| formula | space group | functional | result |
|---|---|---|---|
| CoIn2SnO6 | R3 | r2SCAN+U | vibrational free energy at 50 K 63 meV atom⁻¹; vibrational free energy at 100 K 61 meV atom⁻¹; vibrational free energy at 200 K 52 meV atom⁻¹; vibrational free energy at 298 K 35 meV atom⁻¹; vibrational free energy at 600 K -53 meV atom⁻¹; vibrational free energy at 1000 K -226 meV atom⁻¹ |
| CsNaUCl6 | P-31c | r2SCAN+U | magnetic polarization J 0.069 T |
| Hf2ScN | P6_3/mmc | DFT-HSE06 | volume 17.7 Å³/atom |
| Rb2NaHoCl6 | I4/m | r2SCAN+rVV10 shifted to the HSE06 gap | refractive index at 589 nm (E ⊥ c) 1.67; refractive index n_c at 589 nm 1.68 |
| LaAu4Sn6 | I-42m | DFT-r2SCAN | principal EFG component V_zz at the La site 11.1 ×10²¹ V/m²; η_Q(La) 0.00; abs(C_Q) for La 55.3 MHz; position of the highest-frequency peak in the lanthanum NQR spectrum 11.8 MHz |
| BiCuVO6 | P-1 | r2SCAN+rVV10 | formation energy -1.44 eV atom⁻¹ |
| Ba3Au4Ge2 | C2/m | DFT-r2SCAN | shear modulus μ 19.8 GPa; Young's modulus E 52.9 GPa; Poisson ratio (ν) 0.34; mass per unit volume 8.74 g/cm3; bulk modulus 51.5 GPa; A^U 0.47 |
| TlLaSe2 | R-3m | r2SCAN+rVV10 | bulk modulus B_0 41 GPa |